When SbB$_{2}$O$_{3}$F$_{3}$ (#8) is calculated with r2SCAN+rVV10, the unit-cell volume is 193.1 Å³, the number of formula units Z is 2 and the volume per atom is 10.73 Å³.

We ran r2SCAN on CrB-type YCo (#63) and found that its unit-cell volume is 167.2 Å³ and its number of formula units Z is 4.